Ca<sub>4</sub>Cu<sub>3</sub>Ge [No. 25] by DFT-r2SCAN => energy above the convex hull 77 meV per atom, atomization energy per atom 3.25 eV/atom, density of states at the Fermi level 0.51 per eV per atom, Sommerfeld constant without mass enhancement 9.60 mJ/(mol K²), ρ<sub>calc</sub> 3.64 g/cm^3
TiAuIn<sub>2</sub> [No. 123] by PBEsol+DMFT => Sommerfeld coefficient γ 6.408 mJ/(mol K²)
Hf<sub>3</sub>NbPd<sub>2</sub> [No. 123] by DFT-r2SCAN => energy above the convex hull 77 meV per atom, atomization energy per atom 6.03 eV/atom, density of states at the Fermi level 1.00 per eV per atom, Sommerfeld constant without mass enhancement 14.10 mJ/(mol K²), ρ<sub>calc</sub> 12.47 g/cm^3, SOC-corrected formation energy -0.416 eV/atom
ZnBe<sub>3</sub>O<sub>4</sub> [No. 121] by DFT-r2SCAN => vibrational entropy at 50 K 2.4 J/(mol K), vibrational entropy at 100 K 12.0 J/(mol K), vibrational entropy at 200 K 44.8 J/(mol K), vibrational entropy at 298 K 84.0 J/(mol K), vibrational entropy at 600 K 187.2 J/(mol K), vibrational entropy at 1000 K 280.0 J/(mol K)
La<sub>3</sub>IrPd [No. 12] by DFT-r2SCAN => energy above the convex hull 50 meV per atom, atomization energy per atom 5.30 eV/atom, density of states at the Fermi level 0.79 per eV per atom, Sommerfeld constant without mass enhancement 9.35 mJ/(mol K²), ρ<sub>calc</sub> 7.65 g/cm^3, SOC-corrected formation energy -0.681 eV/atom
Mg<sub>4</sub>PtAu<sub>3</sub>Sb<sub>4</sub> [No. 215] by DFT-r2SCAN => mean linear expansion coefficient α at 300 K 13.07 ppm/°C, Grüneisen coefficient at a temperature of 300 K 1.880, molar heat capacity at constant pressure and 300 K 293.5 J/(mol K), entropy at 298.15 K 454.7 J/(mol K)
VRuIrAl [No. 216] by DFT-r2SCAN => energy above the convex hull 43 meV per atom, atomization energy per atom 6.16 eV/atom, density of states at the Fermi level 0.64 per eV per atom, Sommerfeld constant without mass enhancement 6.04 mJ/(mol K²), ρ<sub>calc</sub> 11.44 g/cm^3, SOC-corrected formation energy -0.732 eV/atom
a-Hf<sub>20.2</sub>Al<sub>12.8</sub>Zr<sub>2.5</sub>O<sub>64.5</sub> by r2SCAN+rVV10 (remark: a learned potential made the glass) => vibrational entropy (300 K) 2.15 k_B per atom, zero-point energy per atom 75.1 meV per atom
TiPdAg [P4/nmm] by DFT-r2SCAN => energy above the convex hull 24 meV per atom, atomization energy per atom 4.23 eV/atom, density of states at the Fermi level 0.52 per eV per atom, Sommerfeld constant without mass enhancement 3.66 mJ/(mol K²), ρ<sub>calc</sub> 8.93 g/cm^3
Bi2CuAlS5 [Cmc21] by PET-MAD, harmonic, at constant volume, on a structure that the potential relaxed and DFT didn't => harmonic heat capacity at 298 K by a learned potential 205.2 J/(mol K)
ordered Hf<sub>0.5</sub>Ti<sub>1.5</sub>Ga [No. 26] by DFT-r2SCAN => energy above the convex hull 67 meV per atom, atomization energy per atom 4.76 eV/atom, density of states at the Fermi level 0.61 per eV per atom, Sommerfeld constant without mass enhancement 4.32 mJ/(mol K²), ρ<sub>calc</sub> 7.28 g/cm^3, SOC-corrected formation energy -0.413 eV/atom
a-In<sub>14.3</sub>Sn<sub>8</sub>Ga<sub>6.6</sub>W<sub>5.9</sub>O<sub>65.2</sub> by r2SCAN+rVV10 (remark: a learned potential made the glass) => vibrational entropy (300 K) 2.51 k_B per atom, zero-point energy per atom 67.8 meV per atom
NaMn<sub>2</sub>Sb<sub>3</sub>O<sub>6</sub> [No. 12] by r2SCAN+U => energy above the convex hull 340 meV per atom, density of states at the Fermi level 0.07 per eV per atom, Sommerfeld constant without mass enhancement 1.9 mJ/(mol K²), ρ<sub>calc</sub> 5.79 g/cm^3, SOC-corrected formation energy -1.321 eV/atom
Zr<sub>2</sub>Ni<sub>4</sub>GaSb [No. 164], -2% uniaxial strain along [1-100] by PBEsol+DMFT => Sommerfeld coefficient γ 11.864 mJ/(mol K²)
NbO [No. 221] by PBEsol+DMFT => Sommerfeld coefficient γ 2.574 mJ/(mol K²); vs experiment: Sommerfeld coefficient 2.48 mJ/(mol K²) (ordered defect NaCl)
MoNi3 [P63/mmc] by PBEsol+DMFT => Sommerfeld coefficient γ 12.688 mJ/(mol K²)
WNi<sub>2</sub>, (110) surface slab, about 11 Å thick ({111} on the underlying cubic axes), with Fe for the outermost Ni by PBEsol+DMFT => Sommerfeld coefficient γ 19.209 mJ/(mol K²)
UPtIn [P-62m] by DFT-r2SCAN => energy above the convex hull 0.0 meV per atom, atomization energy per atom 5.27 eV/atom, density of states at the Fermi level 0.71 per eV per atom, Sommerfeld constant without mass enhancement 5.04 mJ/(mol K²), ρ<sub>calc</sub> 13.62 g/cm^3, SOC-corrected formation energy -0.749 eV/atom
Pt<sub>2</sub>CuAl [No. 123] by DFT-r2SCAN => energy above the convex hull 11 meV per atom, atomization energy per atom 5.46 eV/atom, density of states at the Fermi level 0.18 per eV per atom, Sommerfeld constant without mass enhancement 1.68 mJ/(mol K²), ρ<sub>calc</sub> 14.51 g/cm^3, SOC-corrected formation energy -0.721 eV/atom
Y<sub>4</sub>SiSe<sub>3</sub> [No. 139] by DFT-r2SCAN => energy above the convex hull 0.0 meV per atom, atomization energy per atom 5.43 eV/atom, density of states at the Fermi level 0.34 per eV per atom, Sommerfeld constant without mass enhancement 6.32 mJ/(mol K²), ρ<sub>calc</sub> 5.30 g/cm^3
MgSi<sub>5</sub> [No. 157] by PET-MAD, harmonic, on a structure that the potential relaxed and DFT didn't => upper edge divided by lower edge of the lowest-frequency gap in the phonon spectrum computed with a machine-learning force field (1 without a gap) 1, zero-point energy from a machine-learned potential 55.8 meV per atom, MLIP vibrational entropy S<sub>vib</sub> at 298 K 126.0 J/(mol K)
Cu3Sn with Pb on 2 of 10 Sn sites by DFT-r2SCAN => reaction volume change ΔV/V<sub>0</sub> (elements → compound) -8.74 %, heat of formation 0.0358 eV/atom, energy above the convex hull of competing phases 0.056 eV/atom
ScIn2CrO6 [R3] by r2SCAN+U => constant-volume heat capacity at 50 K 22 J/(mol K), constant-volume heat capacity at 100 K 68 J/(mol K), constant-volume heat capacity at 200 K 149 J/(mol K), constant-volume heat capacity at 298 K 192 J/(mol K), constant-volume heat capacity at 600 K 232 J/(mol K), constant-volume heat capacity at 1000 K 243 J/(mol K)
Ta<sub>2</sub>Cr [No. 139] by PBEsol+DMFT => Sommerfeld coefficient γ 9.843 mJ/(mol K²)
In4GaBi [Immm] by DFT-r2SCAN => energy above the convex hull 99 meV per atom, atomization energy per atom 2.38 eV/atom, density of states at the Fermi level 0.42 per eV per atom, Sommerfeld constant without mass enhancement 5.94 mJ/(mol K²), ρ<sub>calc</sub> 7.46 g/cm^3, SOC-corrected formation energy 0.072 eV/atom
AuRhSe4 [C2/m] by DFT-r2SCAN => energy above the convex hull 96 meV per atom, atomization energy per atom 3.41 eV/atom, density of states at the Fermi level 0.10 per eV per atom, Sommerfeld constant without mass enhancement 1.44 mJ/(mol K²), ρ<sub>calc</sub> 8.02 g/cm^3, SOC-corrected formation energy -0.250 eV/atom
Sc<sub>4</sub>Co [No. 87] by PBEsol+DMFT => Sommerfeld coefficient γ 16.615 mJ/(mol K²)
VCoSi [R-3m], (11-20) surface, 5.6 Å film by PBEsol+DMFT => Sommerfeld coefficient γ 28.752 mJ/(mol K²)
Sc3RhGa12 [P4/mmm] by DFT-r2SCAN => energy above the convex hull 90 meV per atom, atomization energy per atom 3.65 eV/atom, density of states at the Fermi level 0.38 per eV per atom, Sommerfeld constant without mass enhancement 14.4 mJ/(mol K²), ρ<sub>calc</sub> 6.80 g/cm^3
Hf4ON [I41md] by DFT-r2SCAN => energy above the convex hull 80 meV per atom, atomization energy per atom 7.09 eV/atom, density of states at the Fermi level 0.38 per eV per atom, Sommerfeld constant without mass enhancement 5.46 mJ/(mol K²), ρ<sub>calc</sub> 13.4 g/cm^3, SOC-corrected formation energy -1.576 eV/atom
Ti3CrGa2C2 [P3m1] by DFT-r2SCAN => energy above the convex hull 65 meV per atom, atomization energy per atom 5.47 eV/atom, density of states at the Fermi level 0.33 per eV per atom, Sommerfeld constant without mass enhancement 6.16 mJ/(mol K²), ρ<sub>calc</sub> 5.71 g/cm^3
RhPt2Sn4 [C2/m] by DFT-r2SCAN => energy above the convex hull 52 meV per atom, atomization energy per atom 4.73 eV/atom, density of states at the Fermi level 0.32 per eV per atom, Sommerfeld constant without mass enhancement 5.32 mJ/(mol K²), ρ<sub>calc</sub> 10.9 g/cm^3, SOC-corrected formation energy -0.447 eV/atom